With r2SCAN+U, we obtain for ZnNiScO4 in C2/c a constant-volume heat capacity at 50 K of 14.0 J/(mol K), a constant-volume heat capacity at 100 K of 46.9 J/(mol K), a constant-volume heat capacity at 200 K of 102.9 J/(mol K), a constant-volume heat capacity at 298 K of 133.0 J/(mol K), a constant-volume heat capacity at 600 K of 162.4 J/(mol K) and a constant-volume heat capacity at 1000 K of 170.1 J/(mol K).
With DFT-r2SCAN, we obtain for La3Ni2B2N3 in I4/mmm a constant-volume heat capacity at 50 K of 40 J/(mol K), a constant-volume heat capacity at 100 K of 105 J/(mol K), a constant-volume heat capacity at 200 K of 176 J/(mol K), a constant-volume heat capacity at 298 K of 206 J/(mol K), a constant-volume heat capacity at 600 K of 235 J/(mol K) and a constant-volume heat capacity at 1000 K of 244 J/(mol K).
With DFT-r2SCAN, we obtain for LiGdO2 in Pnma a constant-volume heat capacity at 50 K of 12.4 J/(mol K), a constant-volume heat capacity at 100 K of 32.4 J/(mol K), a constant-volume heat capacity at 200 K of 64.4 J/(mol K), a constant-volume heat capacity at 298 K of 79.6 J/(mol K), a constant-volume heat capacity at 600 K of 94.0 J/(mol K) and a constant-volume heat capacity at 1000 K of 97.6 J/(mol K).
Calculations on monazite-type CaSeO4 with DFT-r2SCAN yield a constant-volume heat capacity at 50 K of 21.6 J/(mol K), a constant-volume heat capacity at 100 K of 54.0 J/(mol K), a constant-volume heat capacity at 200 K of 90.6 J/(mol K), a constant-volume heat capacity at 298 K of 110.4 J/(mol K), a constant-volume heat capacity at 600 K of 135.6 J/(mol K) and a constant-volume heat capacity at 1000 K of 144.0 J/(mol K).
With DFT-r2SCAN, we obtain for InAl3As4 in P-43m a constant-volume heat capacity at 50 K of 47.2 J/(mol K), a constant-volume heat capacity at 100 K of 102.4 J/(mol K), a constant-volume heat capacity at 200 K of 160.0 J/(mol K), a constant-volume heat capacity at 298 K of 179.2 J/(mol K), a constant-volume heat capacity at 600 K of 194.4 J/(mol K) and a constant-volume heat capacity at 1000 K of 197.6 J/(mol K).
Calculations on YCuSeS in P3m1 with DFT-r2SCAN yield a constant-volume heat capacity at 50 K of 31.6 J/(mol K), a constant-volume heat capacity at 100 K of 64.8 J/(mol K), a constant-volume heat capacity at 200 K of 87.6 J/(mol K), a constant-volume heat capacity at 298 K of 94.0 J/(mol K), a constant-volume heat capacity at 600 K of 98.4 J/(mol K) and a constant-volume heat capacity at 1000 K of 99.2 J/(mol K).
Calculations on Ba2Cu2GaF12 in P-1 with DFT-r2SCAN yield a constant-volume heat capacity at 50 K of 80 J/(mol K), a constant-volume heat capacity at 100 K of 190 J/(mol K), a constant-volume heat capacity at 200 K of 314 J/(mol K), a constant-volume heat capacity at 298 K of 366 J/(mol K), a constant-volume heat capacity at 600 K of 408 J/(mol K) and a constant-volume heat capacity at 1000 K of 418 J/(mol K).
With DFT-r2SCAN, we obtain for rocksalt LuS in Fm-3m a constant-volume heat capacity at 50 K of 17.2 J/(mol K), a constant-volume heat capacity at 100 K of 29.2 J/(mol K), a constant-volume heat capacity at 200 K of 41.8 J/(mol K), a constant-volume heat capacity at 298 K of 45.8 J/(mol K), a constant-volume heat capacity at 600 K of 48.8 J/(mol K) and a constant-volume heat capacity at 1000 K of 49.4 J/(mol K).